Calculated properties

cubic NaClO4 | r2SCAN | density: 2.10 g/cc | decomposition energy (negative if stable): 204 meV/atom | crystal binding energy relative to isolated atoms: 2.80 eV atom⁻¹; vs experimental value: NaClO4 (Cmcm): cohesive energy 2.818 eV per atom; NaClO4 (orthorhombic, Cmcm): density 2.52 g/cm³
cubic Ge4 Ir3 Si3 (Im-3m) | PBE | density: 9.77 g/cc | decomposition energy (negative if stable): 110 meV/atom | crystal binding energy relative to isolated atoms: 5.36 eV atom⁻¹ | DOS at EF: 0.05 per eV per atom
LaHO (F-43m) | r2SCAN | density: 5.67 g/cc | decomposition energy (negative if stable): -52 meV/atom | crystal binding energy relative to isolated atoms: 5.44 eV atom⁻¹
orthorhombic Hg1 Ra1 S1 Te1 (Cmc2_1) | vdW-DF-cx | density: 7.29 g/cc | decomposition energy (negative if stable): 34 meV/atom
CoNi2ZnGe (R3m) | r2SCAN | density: 8.96 g/cc | decomposition energy (negative if stable): 86 meV/atom | crystal binding energy relative to isolated atoms: 4.00 eV atom⁻¹ | DOS at EF: 0.57 per eV per atom
triclinic Cl3 Cr2 I3 (P1) | r2SCAN+rVV10 | density: 4.24 g/cc | decomposition energy (negative if stable): 34 meV/atom | crystal binding energy relative to isolated atoms: 3.06 eV atom⁻¹
hexagonal F1 Li1 (P6_3/mmc) | r2SCAN | density: 2.31 g/cc | decomposition energy (negative if stable): 25 meV/atom | crystal binding energy relative to isolated atoms: 4.37 eV atom⁻¹; vs experimental value: F1 Li1 (Fm-3m): density 2.64 g/cm³ (single crystal, 295.4 K), cohesive energy 854.33 kJ/mol, or 4.4273 eV per atom (standard enthalpy of atomisation at 298 K)
monoclinic Nb1 O6 Pb2 Sc1 (Cm) | r2SCAN+rVV10 | density: 7.84 g/cc | decomposition energy (negative if stable): 6 meV/atom | crystal binding energy relative to isolated atoms: 6.00 eV atom⁻¹
tetragonal Mn13 Na10 P12 (P-4m2) | r2SCAN | density: 3.35 g/cc | decomposition energy (negative if stable): 6 meV/atom | crystal binding energy relative to isolated atoms: 3.35 eV atom⁻¹
K2S (Fm-3m) | r2SCAN | density: 1.80 g/cc | decomposition energy (negative if stable): -188 meV/atom | crystal binding energy relative to isolated atoms: 2.82 eV atom⁻¹; vs experimental value: density 1.805 g/cm³ (C1 (antifluorite)), cohesive energy 2.89 eV per atom (heats of formation)
VO (P63/mmc) | r2SCAN | density: 5.81 g/cc | crystal binding energy relative to isolated atoms: 5.69 eV atom⁻¹; vs experimental value: VO (Fm-3m): cohesive energy 1195 kJ/mol (heats of formation); VO (rock-salt, Fm-3m): density 5.758 g/cm³ (287 K)
tetragonal K2 Mn1 Pb1 Se4 (I-42m) | r2SCAN | density: 4.75 g/cc | decomposition energy (negative if stable): 79 meV/atom | crystal binding energy relative to isolated atoms: 3.16 eV atom⁻¹
tetragonal K2 La1 O7 Ta2 (I4/mmm) | r2SCAN | density: 6.60 g/cc | crystal binding energy relative to isolated atoms: 6.46 eV atom⁻¹ | DOS at EF: 0.10 per eV per atom
triclinic Fe1 Mn1 O7 P2 (P1) | r2SCAN+U | density: 3.79 g/cc | decomposition energy (negative if stable): 2 meV/atom
NaTaO2 (P63/mmc) | r2SCAN | density: 9.05 g/cc | crystal binding energy relative to isolated atoms: 6.12 eV atom⁻¹
rhombohedral Ni3 O2 (R-3m) | PBEsol | density: 6.402 g/cc | average nearest-neighbour interatomic distance: 1.768 Å | lattice constant a: 5.733 Å | cell length c: 5.688 Å | average distance from the O site to its 6 nearest neighbors: 2.313 Å
KNaPdC2 (P21/m) | r2SCAN | density: 3.08 g/cc | decomposition energy (negative if stable): 39 meV/atom | crystal binding energy relative to isolated atoms: 4.29 eV atom⁻¹
trigonal Au1 Na3 O4 V2 (P-3m1) | PBE | density: 5.83 g/cc | decomposition energy (negative if stable): 107 meV/atom | crystal binding energy relative to isolated atoms: 4.62 eV atom⁻¹ | DOS at EF: 0.45 per eV per atom
cubic Al1 H1 Th3 (Pm-3m) | r2SCAN | density: 10.02 g/cc | decomposition energy (negative if stable): 125 meV/atom | crystal binding energy relative to isolated atoms: 4.95 eV atom⁻¹ | DOS at EF: 0.70 per eV per atom
monoclinic Ir1 Li1 Te4 (P2_1/c) | r2SCAN | density: 7.92 g/cc | crystal binding energy relative to isolated atoms: 3.43 eV atom⁻¹ | DOS at EF: 0.03 per eV per atom
Tl2TeBr6 (Fm-3m) | PBE | density: 5.23 g/cc | decomposition energy (negative if stable): 26 meV/atom | crystal binding energy relative to isolated atoms: 2.25 eV atom⁻¹
rhombohedral Ag1 Au1 Pt2 (R-3m) | r2SCAN+rVV10 | density: 18.10 g/cc | crystal binding energy relative to isolated atoms: 4.83 eV atom⁻¹ | DOS at EF: 0.408 per eV per atom
orthorhombic C4 Cu1 K3 (Ibam) | r2SCAN | density: 2.00 g/cc | decomposition energy (negative if stable): 205 meV/atom | crystal binding energy relative to isolated atoms: 4.44 eV atom⁻¹
orthorhombic In2 S6 Ta3 (Amm2) | r2SCAN | density: 6.84 g/cc | decomposition energy (negative if stable): 9 meV/atom | crystal binding energy relative to isolated atoms: 5.28 eV atom⁻¹ | DOS at EF: 0.24 per eV per atom
hexagonal Cl1 Ir1 Te1 (P6_3mc) | r2SCAN+rVV10 | density: 8.26 g/cc | decomposition energy (negative if stable): 57 meV/atom | crystal binding energy relative to isolated atoms: 4.26 eV atom⁻¹
tetragonal C1 N2 Zn1 (I-42d) | r2SCAN+rVV10 | density: 3.42 g/cc | decomposition energy (negative if stable): -121 meV/atom | crystal binding energy relative to isolated atoms: 4.91 eV atom⁻¹
RhAsS (Pca21), no spin | r2SCAN | density: 7.11 g/cc | crystal binding energy relative to isolated atoms: 4.50 eV atom⁻¹; vs experimental value: RhAsS (pyrite type, Pa-3): density 7.22 g/cm³ (298 K, X-ray density)
tetragonal H2 Hg1 (P4_2/mnm) | PBEsol | density: 7.692 g/cc | average nearest-neighbour interatomic distance: 1.669 Å | lattice constant a: 5.121 Å | cell length c: 3.336 Å | average distance from the Hg site to its 6 nearest neighbors: 2.268 Å
orthorhombic Ag1 Bi1 Hf2 O6 (Pmc2_1) | r2SCAN | density: 9.76 g/cc | decomposition energy (negative if stable): 41 meV/atom | crystal binding energy relative to isolated atoms: 6.08 eV atom⁻¹
orthorhombic B2 Pd1 Pu1 (Pnma) | PBE | density: 11.57 g/cc | crystal binding energy relative to isolated atoms: 5.21 eV atom⁻¹ | DOS at EF: 1.61 per eV per atom
monoclinic As1 Br1 Te1 (C2/m) | r2SCAN+rVV10 | density: 5.47 g/cc | decomposition energy (negative if stable): 20 meV/atom | crystal binding energy relative to isolated atoms: 2.58 eV atom⁻¹
triclinic Fe1 Li3 Ni4 O8 (P-1) | r2SCAN+U | density: 5.19 g/cc | decomposition energy (negative if stable): 16 meV/atom